First-principles data

r2SCAN gives α-silver aluminum oxide a unit cell volume (hexagonal axes, 12 atoms) of 132.0 Å³ and a volume per atom of 11.00 Å³.

r2SCAN predicts that Pb2Au [Pnma] has a unit cell volume of 343.0 Å³, a number of formula units Z of 4 and a volume per atom of 28.58 Å³.

r2SCAN predicts that BiBO3 [Pna21] has a unit cell volume of 292.2 Å³ and a number of atoms in the cell of 20.

PBE predicts that GaInSc2O6 [R3] has a unit cell volume (hexagonal axes) of 354.8 Å³ and a number of formula units Z of 3.

PBEsol gives HfSnSiO6 [P2] a unit cell volume of 179.9 Å³ and a number of formula units Z of 1.

PBEsol predicts that AlZnIr2 [I4/mmm] has a unit cell volume (Z = 2) of 106.8 Å³.

r2SCAN predicts that Ni3InSn4Sb [P-3m1] has a unit cell volume of 362.0 Å³, a number of atoms in the cell of 18 and a volume per atom of 20.11 Å³.

PBE predicts that Au2Li [P-3m1] (remark: doubtful) has a unit cell volume (Z = 1) of 50.30 Å³.

PBEsol gives ordered In0.5Ga0.25Al0.25P [Cm] a unit cell volume (16 atoms) of 364.2 Å³.

PBE predicts that In8AuSb [C222] has a unit cell volume (20 atoms) of 551.2 Å³.

HSE06 predicts that GeSnTe2 [P4/mmm] has a unit cell volume of 117.4 Å³ and a number of formula units Z of 1.

vdW-DF-cx predicts that CdPdZrMg [F-43m] has a unit cell volume of 297.9 Å³ and a number of atoms in the cell of 16.

HISS gives Co2WHf3Ge3 [Amm2] a unit cell volume (Z = 2) of 278.5 Å³.

vdW-DF2 gives Mg3STe2 [Imm2] a unit cell volume of 374.2 Å³, a number of atoms in the cell of 12 and a volume per atom of 31.18 Å³.

r2SCAN gives AlSc4N5 [Pmn21] a unit cell volume of 900.0 Å³ and a number of formula units Z of 8.

r2SCAN gives Zr2HfN2 [P2/m] a unit cell volume of 142.9 Å³ and a number of formula units Z of 2.